Within r2SCAN+rVV10, LiAsF₆·3H₂O (space group P6₃mc) (remark: without LO-TO splitting) is found to have an ω_max(Γ) of 3804 cm-1.